Calculated properties

1. MoNi2 (P6/mmm, no. 191): GAM (remark: doubtful: it includes the strain energy of another functional's geometry) formation energy per atom 0.04 eV atom⁻¹
2. Ca2Zr3O8 (C2/m), (100) surface, 5.2 Å film: r2SCAN avg. NN distance r_NN 2.093 Å, film thickness measured between the outermost atomic centers 3.857 Å, shortest interatomic distance 2.077 Å
3. TaCoIr (Cmcm, no. 63), at the lattice parameters of TaCoNi: HISS DOS within ~0.2 eV of E_F 0.463 states/eV per atom
4. VFe (Pm-3m): r2SCAN volume-specific absorption cross-section σ_abs/V of a small sphere in H₂O (400–700 nm) 10 μm²/μm³, volume-specific absorption cross-section σ_abs/V of a small sphere in H₂O (700–1350 nm) 6.2 μm²/μm³
5. Tl2PrPmS4 (P2/m): r2SCAN+rVV10 electron effective mass 0.94 m₀
6. CdZnSn2As4 (I-4): r2SCAN+rVV10 electron effective mass 0.02 m₀
7. Cs2PdIrO6 (P-3m1): r2SCAN number of 2p electrons per oxygen atom in filled states 4.8, barycentre of the filled part of the O 2p band referenced to the valence band edge E_v -2.87 eV
8. Sn3Te (P4/mmm, no. 123): r2SCAN+rVV10 elongation of the equilibrium crystal habit 1.02, flatness of the Wulff polyhedron 1, weighted surface energy γ̄ (Wulff shape) 0.49 J m-2, energy of formation for a particle 5 nanometres in size 0.041 eV atom⁻¹, equilibrium morphology sphericity 0.93, A({001})/A_total from the Wulff construction 17 %
9. LiNbO2 (P63/mmc), +1.6% biaxial strain in the (11-20) plane: HSE06 calculated energy band gap 2.25 eV
10. BaYTe2F (P4/mmm, no. 123): r2SCAN+rVV10 mean phonon frequency ⟨ω⟩ for Ba atoms 59 1/cm, mean phonon frequency ⟨ω⟩ for Y atoms 161 1/cm, mean phonon frequency ⟨ω⟩ for Te atoms 88 1/cm, mean phonon frequency ⟨ω⟩ for F atoms 232 1/cm
11. Ba2ScO3F (I4mm), S on F's site: r2SCAN with HSE06 band edges (+/-) transition level above the valence band 1.29 eV, (+/-) transition level below the conduction band 3.75 eV
12. KHSi2O5 (Pnma): HSE06 calculated energy band gap 6.96 eV